Computed values

Compound	Space group	Functional	Remark	Result
Mn3P	Cmcm, #63	PBEsol	not the ground state	unit cell volume 175.1 Å³; number of atoms in the cell 16
Rb2NaScBr6	I4/m, #87	r2SCAN+rVV10	-	unit cell volume (Z = 2) 636.6 Å³
HfSe2S	P-1, #2	r2SCAN+rVV10	-	unit cell volume 178.4 Å³; number of atoms in the cell 8; volume per atom 22.30 Å³
Hg4S3Te	Pmn21, #31	optB88-vdW	-	unit cell volume 448.3 Å³; number of formula units Z 2